Simulation summary

crystal; space group; case; theory; remark; result; lab value
C₄Hf₂NbTa; I4/mmm, No. 139; -; PBEsol; -; "elastic stiffness coefficient c33 639.9 GPa; elastic stiffness coefficient c44 185.2 GPa; Poisson's ratio (Hill) 0.207; longitudinal sound speed in the polycrystalline material 6.849 km s⁻¹; polycrystalline transverse sound velocity 4.162 km s⁻¹; Debye temperature Θ_D from the average sound velocity 605.9 K"; -
CaF₅Mn; C2/c, No. 15; -; r²SCAN+U; -; "electron effective mass m_n* (density of states) 9.6 m0; N_c at room temperature 7.4e+20 cm⁻³; E(next same-spin CB) − E(lowest CB) 2.04 eV; m_h* 4.1 m0; valence band DOS mass 8.3 m0; valence band effective density of states N_v at room temperature 6e+20 cm⁻³"; -
Ag₆F₁₂La; R3̄, No. 148; -; HSE06; -; computed VBM–CBM gap 0.40 eV; -
Mg₂N₃Ta; C2/c, No. 15; -; r2SCAN; -; "F_vib including zero-point energy at 50 K 76 meV/atom; F_vib including zero-point energy at 100 K 75 meV/atom; F_vib including zero-point energy at 200 K 69 meV/atom; F_vib including zero-point energy at 298 K 56 meV/atom; F_vib including zero-point energy at 600 K -18 meV/atom; F_vib including zero-point energy at 1000 K -170 meV/atom"; -
C₈H₈Br₂; P2₁/c, No. 14; -; r²SCAN+rVV10; -; compression modulus 12 GPa; -
α-CsCl; Pm-3m; -; r²SCAN+rVV10; -; "E_hull 0.0 meV/atom; energy of cohesion 3.39 eV/atom; D_calc 4.10 g cm⁻³"; cohesive energy 3.35 eV per atom (from formation heats), density 3.988 g/cm³ (single crystal, 298 K)
CdTe₄Zn₃; P4̄3m, No. 215; -; r2SCAN; -; "hole Fröhlich polaron binding energy 14 meV; binding energy E_b of the Frohlich electron polaron 6 meV"; -
Cs3PmTm2Te6; C2/m; -; r²SCAN+rVV10; -; "first-neighbor distance r(Tm–Te) 3.07 Å; first-neighbor distance r(Pm–Te) 3.15 Å; first-neighbor distance r(Cs–Te) 3.73 Å"; -
magnesium metastannate; Amm2, No. 38; -; r2SCAN; -; cell volume per atom 16.7 A^3/atom; -
SnYZn(0001) slab; P6₃/mmc, No. 194; Zn termination above Sn; r2SCAN; -; E_vac − E_F 4.77 eV; -
Ge₆Ir₇Y₄; Im3̄m, No. 229; Ir-193 Mossbauer data; r2SCAN; -; average isomer shift relative to Ir metal -0.20 mm/s; -
FePdPtV; I4̄m2, No. 119; -; PET-OMat-S (machine-learned potential); without LO-TO splitting; highest optical phonon frequency at Γ 198 cm⁻¹; -
Cs2NpS2Cl2; I4/mmm; -; r²SCAN+rVV10; -; "average volume of cesium atoms by Bader partitioning 38.3 Å^3; average volume of neptunium atoms by Bader partitioning 18.9 Å^3; average volume of sulfur atoms by Bader partitioning 30.9 Å^3; average volume of chlorine atoms by Bader partitioning 36.1 Å^3"; -
CoRu₇; P6̄m2, No. 187; -; r2SCAN; -; "partial DOS of Co 3d states at E_F per eV and Co atom 1.04; partial DOS of Ru 4d states at E_F per eV and Ru atom 0.91"; -
full-Heusler MnPd₂Sn; -; -; HSE12s; -; "density of states N(E) averaged over approximately E_F ± 0.2 eV 0.293 states/eV per atom; spin polarisation in the vicinity of the Fermi level -6.77 %; highest spin moment of any atom 4.494 μ_B"; ordered moment 4.2 μB (for Mn)
a-B₂Sr₂O₅/GaN; -; -; r2SCAN; a learned potential made the glass; "ρ (insulator) 3.361 g cm⁻³; insulator ε_∞ 2.553"; -
Cr3PdN; P-4m2; -; r2SCAN; -; "average net Bader charge per Cr atom 0.97 e; average net Bader charge per Pd atom -1.19 e; average net Bader charge per N atom -1.73 e"; -
Sr3WO6; C2/m; -; r2SCAN; -; "lattice constant a 10.12 Å; cell parameter along the b axis 5.916 Å; c-axis lattice parameter 6.000 Å; D_calc 6.019 g cm⁻³; mean distance to the closest neighbouring atom 2.100 Å; conventional unit cell angle β 123.6 deg"; -
C13H18N2OS; Cc; -; HSE06; -; computed VBM–CBM gap 4.18 eV; -
TaNb2; Cmmm; neutral H interstitial, 24-atom cell, Ta-rich; optB88-vdW; doubtful: it includes the strain energy of another functional's geometry; defect formation enthalpy ΔH_f -0.30 eV; -
FeHf₂; Fd3̄m, No. 227; -; r²SCAN + SOC; -; "orbital magnetic moment of iron with spins along c 0.041 μ_B; Fe orbital magnetic moment (spin quantization axis along [110]) 0.033 μ_B"; -
GeIr₂Mg₄Sn; P6̄m2, No. 187; -; r2SCAN; -; "Re(ε) at 633 nm 0.38; imaginary part of the relative permittivity at 633 nm 15"; -
F₂O₆P₂Zr; P3̄m1, No. 164; biaxially strained by +1% in the (0001) plane; PBEsol; -; computed VBM–CBM gap 4.08 eV; -
Na₃O₁₂Pu₄; P1̄, No. 2; -; r2SCAN; -; heat of formation -2.71 eV/atom; -